When β-Ni₂As₂O₇ is calculated with r2SCAN+U, the CBM effective mass is 0.37 m₀.
When the (10-10) surface of CoMoAs2 (P63/mmc) (5.9 Å film) is calculated with hybrid DFT (HSE06), the electronic DOS in a window of about ±0.2 eV centered on the Fermi energy is 0.378 states/eV per atom.
We ran DFT (r2SCAN) on Hf₂Ni₆Pt (C2/m) and found that its asymmetry parameter of the electric field gradient at Hf is 0.87.
We ran r2SCAN+rVV10 on CsCrP₂Se₂S₅ (C2) and found that its Néel temperature T_N is 6.2 K, its mean-field transition temperature T_MF is 18 K, its Weiss temperature is -25 K, its magnon energy bandwidth is 3.8 meV and its max. magnon speed is 2.8 km/s.
We ran hybrid DFT (HSE06) on lanthanum replacing hafnium complexed with lanthanum replacing hafnium in HfO₂ (Pca2₁) and found that its transition level ε(0/-2) measured from the VBM is 1.02 eV and its transition level ε(0/-2) measured down from the CBM is 5.07 eV.
When HfNb2Pd9 (I4/mmm) is calculated with DFT (r2SCAN), the shortest Hf–Pd distance is 2.77 Å, the shortest Nb–Pd distance is 2.77 Å and the shortest Pd–Pd bond length is 2.77 Å.
When PbHgSSe (P3m1) is calculated with DFT-PBEsol, the θ_D from the mean sound velocity is 153.8 K.
When Ba2Zn2SiPb (P-6m2) (+2.25% shear strain between [1-100] and [11-20]) is calculated with DFT-PBEsol, the lowest zone-centre optic mode frequency (negative when imaginary) is 28.29 cm^-1.
We ran r2SCAN+rVV10 shifted to the HSE06 gap on CsHgScBr6 (P312) and found that its direct absorption edge (α = 1 μm⁻¹) is 3.34 eV, its calculated absorption threshold measured from the band-gap energy is 0.07 eV, its direct absorption edge (α = 10 μm⁻¹) is 3.93 eV, its direct contribution to the absorption coefficient at 589 nm is 0.00 per μm and its limiting efficiency of a 0.5-micrometre-thick solar cell based on the direct absorption spectrum is 2.0 %.
We ran r2SCAN+U on RbFeSbF6 (P1) and found that its local magnetic moment on Fe is 3.36 μB.
When RbKNaBi (P6₃mc) is calculated with DFT (LDA), the bulk modulus B_0 is 15 GPa.
When the ThGe(100)/bismuth oxyiodide (001) interface is calculated with r2SCAN+rVV10, the shortest nearest-neighbor distance across the interface is 3.34 Å.
We ran a dielectric-dependent hybrid+SOC on β-Al0.25Ga1.75O3/β-AlGaO3 on β-AlGaO3(001) and found that its conduction band offset (β-AlGaO₃ relative to β-Al₀.₂₅Ga₁.₇₅O₃) is 0.786 eV, its calculated E_g(β-Al₀.₂₅Ga₁.₇₅O₃) is 5.45 eV and its calculated E_g(β-AlGaO₃) is 6.35 eV.
When TlPb₂InCl₈ (P2/m) is calculated with r2SCAN+rVV10, the hole effective mass along [010] is 0.81 m₀, the hole mass along an axis tilted 4° from [101̄] is 2.0 m₀ and the hole mass along an axis tilted 3° from [101] is 6.9 m₀.
We ran r2SCAN+rVV10 shifted to the HSE06 gap on CdPdCl₄ (P2₁/c) and found that its long-wavelength refractive index is 2.04, its electronic dielectric constant is 4.18, its real part of the complex refractive index at 589 nm is 2.15, its Δn(λ → ∞) is 0.169, its Δn(589 nm) is 0.197 and its direct absorption edge (α = 1 μm⁻¹) is 2.70 eV.
When Mg₂MnSbO₆ (P2₁/m) is calculated with r2SCAN+U, the 3d-projected electron count per Mn site in the occupied bands is 4.9, the mean energy of the filled manganese 3d states measured from the valence band edge is -3.67 eV, the 5s-projected electron count per Sb site in the occupied bands is 0.7, the mean energy of the filled antimony 5s states measured from the valence band edge is -9.03 eV, the 5p-projected electron count per Sb site in the occupied bands is 1.1 and the mean energy of the filled antimony 5p states measured from the valence band edge is -5.77 eV.